DFT results

Calculations on hexagonal RbMgF3 (P63/mmc) with r²SCAN shifted to the HSE06 gap yield a lowest photon energy with direct absorption coefficient α_dir ≥ 1 μm⁻¹ of 9.42 eV, a calculated onset–gap separation (E_onset − E_gap) of 0.12 eV, a lowest photon energy with direct absorption coefficient α_dir ≥ 10 μm⁻¹ of 10.25 eV, a 589 nm absorption coefficient due to k-conserving transitions of 0.00 per μm and an ideal PCE at 0.5 μm absorber thickness (direct transitions only) of 0.0 %.

With r²SCAN+rVV10 shifted to the HSE06 gap, we obtain for Cl2FrNa (P4/nmm, #129) a lowest photon energy with direct absorption coefficient α_dir ≥ 1 μm⁻¹ of 6.01 eV, a calculated onset–gap separation (E_onset − E_gap) of 0.07 eV, a lowest photon energy with direct absorption coefficient α_dir ≥ 10 μm⁻¹ of 7.06 eV, a 589 nm absorption coefficient due to k-conserving transitions of 0.00 per μm and an ideal PCE at 0.5 μm absorber thickness (direct transitions only) of 0.0 %.

With r²SCAN+rVV10 shifted to the HSE06 gap, we obtain for C4H11BBrF4N (P2_1/m, #11) a lowest photon energy with direct absorption coefficient α_dir ≥ 1 μm⁻¹ of 6.95 eV, a calculated onset–gap separation (E_onset − E_gap) of 0.28 eV, a lowest photon energy with direct absorption coefficient α_dir ≥ 10 μm⁻¹ of 9.09 eV, a 589 nm absorption coefficient due to k-conserving transitions of 0.00 per μm and an ideal PCE at 0.5 μm absorber thickness (direct transitions only) of 0.0 %.

Calculations on C11H19N3O3 (P1, #1) with r²SCAN+rVV10 shifted to the HSE06 gap yield a lowest photon energy with direct absorption coefficient α_dir ≥ 1 μm⁻¹ of 6.32 eV, a calculated onset–gap separation (E_onset − E_gap) of 0.16 eV, a lowest photon energy with direct absorption coefficient α_dir ≥ 10 μm⁻¹ of 6.37 eV, a 589 nm absorption coefficient due to k-conserving transitions of 0.00 per μm and an ideal PCE at 0.5 μm absorber thickness (direct transitions only) of 0.0 %.

Calculations on F2O5S2 (P-42_1c, #114) with r²SCAN+rVV10 shifted to the HSE06 gap yield a lowest photon energy with direct absorption coefficient α_dir ≥ 1 μm⁻¹ of 8.68 eV, a calculated onset–gap separation (E_onset − E_gap) of 0.61 eV, a lowest photon energy with direct absorption coefficient α_dir ≥ 10 μm⁻¹ of 9.17 eV, a 589 nm absorption coefficient due to k-conserving transitions of 0.00 per μm and an ideal PCE at 0.5 μm absorber thickness (direct transitions only) of 0.0 %.

With r²SCAN+rVV10 shifted to the HSE06 gap, we obtain for ClOPaS (R3m, #160) a lowest photon energy with direct absorption coefficient α_dir ≥ 1 μm⁻¹ of 3.01 eV, a calculated onset–gap separation (E_onset − E_gap) of 0.22 eV, a lowest photon energy with direct absorption coefficient α_dir ≥ 10 μm⁻¹ of 3.09 eV, a 589 nm absorption coefficient due to k-conserving transitions of 0.00 per μm and an ideal PCE at 0.5 μm absorber thickness (direct transitions only) of 4.1 %.

Calculations on BaCa2MoO6 (R-3, #148) with r²SCAN shifted to the HSE06 gap yield a lowest photon energy with direct absorption coefficient α_dir ≥ 1 μm⁻¹ of 4.14 eV, a calculated onset–gap separation (E_onset − E_gap) of 0.14 eV, a lowest photon energy with direct absorption coefficient α_dir ≥ 10 μm⁻¹ of 4.34 eV, a 589 nm absorption coefficient due to k-conserving transitions of 0.00 per μm and an ideal PCE at 0.5 μm absorber thickness (direct transitions only) of 0.0 %.

Calculations on B5CdO10Rb3 (P2_1/c, #14) with r²SCAN shifted to the HSE06 gap yield a lowest photon energy with direct absorption coefficient α_dir ≥ 1 μm⁻¹ of 5.75 eV, a calculated onset–gap separation (E_onset − E_gap) of 0.25 eV, a lowest photon energy with direct absorption coefficient α_dir ≥ 10 μm⁻¹ of 6.85 eV, a 589 nm absorption coefficient due to k-conserving transitions of 0.00 per μm and an ideal PCE at 0.5 μm absorber thickness (direct transitions only) of 0.0 %.